Computed values

| compound | symmetry | theory | result |
|---|---|---|---|
| MgPd6Ga | Cmmm, orthorhombic | r²SCAN | cell volume 239.4 Å³; number of formula units Z 2 |
| ScAgTe2 | R3m, rhombohedral | r²SCAN | cell volume (hexagonal axes) 351.6 Å³; number of atoms in the cell 12 |
| SrCa3Pd4Cu2Ge6 | Cm | GGA-PBEsol | cell volume (32 atoms) 616.5 Å³ |
| Ga5Al2NAs6 | R3m | GGA-PBEsol | cell volume (hexagonal axes, 42 atoms) 885.4 Å³ |